formula	symmetry	functional	result
CuHg2GaSe4	No. 42	PBEsol	volume of the unit cell (Z = 4) 801.3 Å³
CoCuAl	No. 107	PBEsol	volume of the unit cell 69.19 Å³; number of atoms in the cell 6
TiNbCu4	No. 71	HSE06	volume of the unit cell (Z = 2) 161.2 Å³
MgNb2O6 (magnesium niobate)	No. 136	SevenNet-0 (machine-learned potential)	volume of the unit cell 214.3 Å³; number of formula units Z 2; volume per atom 11.91 Å³
Ge3HfO8	No. 71	PBE	volume of the unit cell (24 atoms) 255.2 Å³
Au3Bi2	No. 164	PBE	volume of the unit cell (Z = 1) 125.8 Å³
La5Pt2In4	Pbam	r2SCAN	volume of the unit cell 614.7 Å³; number of atoms in the cell 22; volume per atom 27.94 Å³
InGaP2	R3m	PET-OMAD-S (machine-learned potential)	volume of the unit cell (hexagonal axes) 545.8 Å³; number of formula units Z 6
SiO2 (silica)	No. 122	non-SCC DFTB (tight binding)	volume of the unit cell (Z = 4) 169.0 Å³
Mo3CrN4	P-3m1	PET-OMat-S (machine-learned potential)	volume of the unit cell 77.34 Å³; number of atoms in the cell 8
TiWCu	No. 129	r2SCAN	volume of the unit cell (6 atoms) 87.45 Å³
Sc6TaVO2	No. 225	SevenNet-0 (machine-learned potential)	volume of the unit cell 706.3 Å³; number of formula units Z 4
MgCd3Te4	Amm2	WC	volume of the unit cell 548.3 Å³; number of formula units Z 2
Mg2MnBr6	R-3	rev-vdW-DF2	volume of the unit cell (hexagonal axes, Z = 3) 715.6 Å³
GaBNSb	R3m	SevenNet-0 (machine-learned potential)	volume of the unit cell (hexagonal axes, Z = 3) 193.4 Å³
HfCu	P4/nmm	PET-OMAD-S (machine-learned potential)	volume of the unit cell 65.48 Å³; number of formula units Z 2
rock-salt barium oxide	No. 225	AM05	volume of the unit cell 167.6 Å³; number of formula units Z 4; volume per atom 20.95 Å³
Ba2PtSiO6	R-3m	r2SCAN	volume of the unit cell (hexagonal axes) 776.4 Å³; number of atoms in the cell 60; volume per atom 12.94 Å³
CoPdPt3Ni4	No. 42	PET-OMat-S (machine-learned potential)	volume of the unit cell 472.4 Å³; number of atoms in the cell 36
HgBeGeS4	I-4	r2SCAN	volume of the unit cell (14 atoms) 294.6 Å³; volume per atom 21.04 Å³
FrRbK2OCl2	No. 107	PBEsol	volume of the unit cell (Z = 2) 447.1 Å³
YGaO3	No. 161	MACE-MPA-0 (machine-learned potential)	volume of the unit cell (hexagonal axes, 30 atoms) 352.9 Å³; volume per atom 11.76 Å³
cubic zirconium monoxide	-	TM	volume of the unit cell (8 atoms) 95.95 Å³
Fe3As	No. 223	r2SCAN	volume of the unit cell (Z = 2) 98.97 Å³
Sr2AlSbO6	Fm-3m	r2SCAN	volume of the unit cell 470.0 Å³; number of atoms in the cell 40; volume per atom 11.75 Å³
NiPd2O4	Cmmm	r2SCAN	volume of the unit cell (Z = 2) 162.2 Å³
HfSnN2	No. 129	HSE06	volume of the unit cell (Z = 2) 122.7 Å³
Ga3In2SbN3As3	No. 157	MACE-MPA-0 (machine-learned potential)	volume of the unit cell (12 atoms) 253.6 Å³
cubic CaMoO3	-	PET-OMAD-S (machine-learned potential)	volume of the unit cell 60.01 Å³; number of formula units Z 1
CuAgAuZn	No. 119	r2SCAN	volume of the unit cell (Z = 2) 119.7 Å³
CdCN2 (cadmium cyanamide)	No. 119	PET-OMat-S (machine-learned potential)	volume of the unit cell 138.9 Å³; number of formula units Z 2
CsScTe2	No. 166	LDA	volume of the unit cell (hexagonal axes, 12 atoms) 396.7 Å³